Calculated properties

crystal & space group & functional & DOS at the Fermi level (SOC included) [per eV per atom] \\
\hline
Ta3Nb4Mo4 & C2/m, No. 12 & r2SCAN & 0.87 \\